According to r²SCAN+rVV10, BaSrCuZn (R3m) (remark: metallic, and in good metals electrons carry most of the heat) has an electronic part of the thermal conductivity (WF law, r2SCAN, 300 K) of 20 W m-1 K-1, a ratio of bulk to shear moduli (K/G) of 2.75, a longitudinal sound velocity v$_{L}$ of 2.61 km s⁻¹, a v$_{t}$ of 1.29 km s⁻¹, an average sound velocity of 1.45 km s⁻¹, a Debye temperature of 133 K and a minimum phonon thermal conductivity of 0.27 W m-1 K-1.
According to DFT-r2SCAN, Sc$_{3}$Ru$_{2}$Ga (P4/mmm) (remark: metallic, and in good metals electrons carry most of the heat) has an electronic thermal conductivity κ$_{e}$ at 300 K estimated using the Wiedemann-Franz law of 70 W m-1 K-1, a ratio of bulk to shear moduli (K/G) of 2.05, a longitudinal sound velocity v$_{L}$ of 5.57 km s⁻¹, a v$_{t}$ of 3.03 km s⁻¹, an average sound velocity of 3.38 km s⁻¹, a Debye temperature of 390 K and a minimum phonon thermal conductivity of 0.97 W m-1 K-1.